CaMg2P2 [P-3m1, no. 164], holes in the valence band
functional: r2SCAN with spin–orbit coupling
S at carrier concentration 1e+18 cm⁻³ and T = 600 K: 572 μV K⁻¹
S at carrier concentration 1e+19 cm⁻³ and T = 600 K: 377 μV K⁻¹
S at carrier concentration 1e+20 cm⁻³ and T = 600 K: 208 μV K⁻¹
S at carrier concentration 1e+21 cm⁻³ and T = 600 K: 95 μV K⁻¹

chalcopyrite CuGaS2, holes in the valence band
functional: r2SCAN with spin–orbit coupling
S at carrier concentration 1e+18 cm⁻³ and T = 600 K: 678 μV K⁻¹
S at carrier concentration 1e+19 cm⁻³ and T = 600 K: 481 μV K⁻¹
S at carrier concentration 1e+20 cm⁻³ and T = 600 K: 294 μV K⁻¹
S at carrier concentration 1e+21 cm⁻³ and T = 600 K: 142 μV K⁻¹

HfPtSi [Pnma], holes
functional: r2SCAN with spin–orbit coupling
remark: The undoped crystal's own electrons and holes change the coefficient by 10 μV/K or more up to 10²⁰ per cm³ at 300 K, up to 10²¹ at 600 K and up to 10²¹ at 900 K, and the second set's often at heavier doping and lower temperature too. Those values, of which some even have their sign reversed, hang on the overlap, and on giving electrons and holes the same relaxation time. HSE06 gives these bands no gap
S at carrier concentration 1e+18 cm⁻³ and T = 600 K: -8 μV K⁻¹
S at carrier concentration 1e+19 cm⁻³ and T = 600 K: -6 μV K⁻¹
S at carrier concentration 1e+20 cm⁻³ and T = 600 K: 10 μV K⁻¹
S at carrier concentration 1e+21 cm⁻³ and T = 600 K: 68 μV K⁻¹

Ag2In2SiS6 [Cc, no. 9], holes in the valence band
functional: HSE06 with spin–orbit coupling
S at carrier concentration 1e+18 cm⁻³ and T = 600 K: 669 μV K⁻¹
S at carrier concentration 1e+19 cm⁻³ and T = 600 K: 472 μV K⁻¹
S at carrier concentration 1e+20 cm⁻³ and T = 600 K: 283 μV K⁻¹
S at carrier concentration 1e+21 cm⁻³ and T = 600 K: 134 μV K⁻¹

cubic TiS2 [Fd-3m, no. 227], n-type carriers
functional: HSE06 with spin–orbit coupling
S at carrier concentration 1e+19 cm⁻³ and T = 600 K: -229 μV K⁻¹
S at carrier concentration 1e+20 cm⁻³ and T = 600 K: -129 μV K⁻¹
S at carrier concentration 1e+21 cm⁻³ and T = 600 K: -53 μV K⁻¹

LiPrGe [P-62m, no. 189], holes in the valence band
functional: HSE
S at carrier concentration 1e+18 cm⁻³ and T = 600 K: -36 μV K⁻¹
S at carrier concentration 1e+20 cm⁻³ and T = 600 K: 92 μV K⁻¹
S at carrier concentration 1e+21 cm⁻³ and T = 600 K: 99 μV K⁻¹

alpha-CdP2, n-type carriers
functional: HSE06 with spin–orbit coupling
S at carrier concentration 1e+18 cm⁻³ and T = 600 K: -627 μV K⁻¹
S at carrier concentration 1e+19 cm⁻³ and T = 600 K: -430 μV K⁻¹
S at carrier concentration 1e+20 cm⁻³ and T = 600 K: -239 μV K⁻¹
S at carrier concentration 1e+21 cm⁻³ and T = 600 K: -82 μV K⁻¹

Li2TeO3 [C2/c], electrons
functional: HSE06 with spin–orbit coupling
S at carrier concentration 1e+18 cm⁻³ and T = 600 K: -682 μV K⁻¹
S at carrier concentration 1e+19 cm⁻³ and T = 600 K: -484 μV K⁻¹
S at carrier concentration 1e+20 cm⁻³ and T = 600 K: -285 μV K⁻¹
S at carrier concentration 1e+21 cm⁻³ and T = 600 K: -89 μV K⁻¹

Lu2Si2O7 [P2_1/c, no. 14], n-type carriers
functional: r2SCAN with spin–orbit coupling
S at carrier concentration 1e+18 cm⁻³ and T = 600 K: -487 μV K⁻¹
S at carrier concentration 1e+19 cm⁻³ and T = 600 K: -292 μV K⁻¹
S at carrier concentration 1e+20 cm⁻³ and T = 600 K: -120 μV K⁻¹

PbPtF6 [R-3m, no. 166], n-type carriers
functional: r2SCAN with spin–orbit coupling
S at carrier concentration 1e+18 cm⁻³ and T = 600 K: -555 μV K⁻¹
S at carrier concentration 1e+19 cm⁻³ and T = 600 K: -359 μV K⁻¹
S at carrier concentration 1e+20 cm⁻³ and T = 600 K: -182 μV K⁻¹
S at carrier concentration 1e+21 cm⁻³ and T = 600 K: -87 μV K⁻¹

TlSmS2 [R-3m, no. 166], holes in the valence band
functional: r2SCAN with spin–orbit coupling
S at carrier concentration 1e+18 cm⁻³ and T = 600 K: 461 μV K⁻¹
S at carrier concentration 1e+19 cm⁻³ and T = 600 K: 267 μV K⁻¹
S at carrier concentration 1e+20 cm⁻³ and T = 600 K: 106 μV K⁻¹

Bi3AsTe3 [P21/m], electrons
functional: HSE06 with spin–orbit coupling
S at carrier concentration 1e+18 cm⁻³ and T = 600 K: -102 μV K⁻¹
S at carrier concentration 1e+19 cm⁻³ and T = 600 K: -106 μV K⁻¹
S at carrier concentration 1e+20 cm⁻³ and T = 600 K: -133 μV K⁻¹
S at carrier concentration 1e+21 cm⁻³ and T = 600 K: -72 μV K⁻¹